DFT results

At the DFT (r2SCAN) level, Y4PdIn3 (P4/mmm) shows a states at the Fermi level per eV per atom of its element (Y 4d) of 0.65, a states at the Fermi level per eV per atom of its element (Pd 4d) of 0.18, a states at the Fermi level per eV per atom of its element (In 5s) of 0.033 and a states at the Fermi level per eV per atom of its element (In 5p) of 0.26.
According to DFT (r2SCAN), In3Ga7 (C2/m) has a states at the Fermi level per eV per atom of its element (In 5s) of 0.085, a states at the Fermi level per eV per atom of its element (In 5p) of 0.29, a states at the Fermi level per eV per atom of its element (Ga 4s) of 0.066 and a states at the Fermi level per eV per atom of its element (Ga 4p) of 0.29.
According to DFT (r2SCAN), Ni3PtZn4 (Pmmm) has a states at the Fermi level per eV per atom of its element (Ni 3d) of 0.34, a states at the Fermi level per eV per atom of its element (Pt 5d) of 0.15 and a states at the Fermi level per eV per atom of its element (Zn 3d) of 0.010.
According to DFT (r2SCAN), IrPt3Ge4 (Pm) has a states at the Fermi level per eV per atom of its element (Ir 5d) of 0.39, a states at the Fermi level per eV per atom of its element (Pt 5d) of 0.24, a states at the Fermi level per eV per atom of its element (Ge 4s) of 0.064 and a states at the Fermi level per eV per atom of its element (Ge 4p) of 0.16.
At the DFT (r2SCAN) level, SrAu9In2 (R-3m) shows a states at the Fermi level per eV per atom of its element (Sr 4d) of 0.23, a states at the Fermi level per eV per atom of its element (Au 5d) of 0.083, a states at the Fermi level per eV per atom of its element (In 5s) of 0.15 and a states at the Fermi level per eV per atom of its element (In 5p) of 0.55.
At the r2SCAN+rVV10 level, YTe2 (C2/m) shows a states at the Fermi level per eV per atom of its element (Y 4d) of 0.080, a states at the Fermi level per eV per atom of its element (Te 5s) of 0.005 and a states at the Fermi level per eV per atom of its element (Te 5p) of 0.11.
According to DFT (r2SCAN), Zr3CuGa3 (C2/m) has a states at the Fermi level per eV per atom of its element (Zr 4d) of 0.94, a states at the Fermi level per eV per atom of its element (Cu 3d) of 0.14, a states at the Fermi level per eV per atom of its element (Ga 4s) of 0.009 and a states at the Fermi level per eV per atom of its element (Ga 4p) of 0.18.
According to DFT (r2SCAN), InSn3 (P-6m2) has a states at the Fermi level per eV per atom of its element (In 5s) of 0.14, a states at the Fermi level per eV per atom of its element (In 5p) of 0.31, a states at the Fermi level per eV per atom of its element (Sn 5s) of 0.087 and a states at the Fermi level per eV per atom of its element (Sn 5p) of 0.46.
According to DFT (r2SCAN), TiMn2Rh3 (Cmmm) has a states at the Fermi level per eV per atom of its element (Ti 3d) of 0.26, a states at the Fermi level per eV per atom of its element (Mn 3d) of 0.12 and a states at the Fermi level per eV per atom of its element (Rh 4d) of 0.13.
According to DFT (r2SCAN), Mg2Ag2Au3 (C2/m) has a states at the Fermi level per eV per atom of its element (Ag 4d) of 0.030 and a states at the Fermi level per eV per atom of its element (Au 5d) of 0.049.
At the DFT (r2SCAN) level, La2Pd2Ge3 (Cmcm) shows a states at the Fermi level per eV per atom of its element (La 5d) of 0.58, a states at the Fermi level per eV per atom of its element (La 4f) of 0.060, a states at the Fermi level per eV per atom of its element (Pd 4d) of 0.29, a states at the Fermi level per eV per atom of its element (Ge 4s) of 0.016 and a states at the Fermi level per eV per atom of its element (Ge 4p) of 0.32.
According to DFT (r2SCAN), Pd8Cu2Bi (C2/m) has a states at the Fermi level per eV per atom of its element (Pd 4d) of 0.57, a states at the Fermi level per eV per atom of its element (Cu 3d) of 0.18, a states at the Fermi level per eV per atom of its element (Bi 6s) of 0.088 and a states at the Fermi level per eV per atom of its element (Bi 6p) of 0.39.